Crystal & Space group & Case & Method & Remark & Result \\
\hline
Sc2IrPd & P4/mmm & - & r2SCAN & - & worst-axis ρ0λ 15.7 ×10⁻¹⁶ Ω m² \\
okayamalite (Ca2SiB2O7) & - & hole self-trapping & r2SCAN & - & self-trapping energy EST 1.10 eV; energy level above the valence band maximum 2.69 eV; lattice deformation energy 1.59 eV \\
Rb2S2 & Immm & - & r2SCAN+rVV10 & - & formation energy -1.1 eV/atom \\
AlTeS & P21/c & - & LDA & doubtful & N(E) within ~0.4 eV of EF 0.193 states/eV per atom \\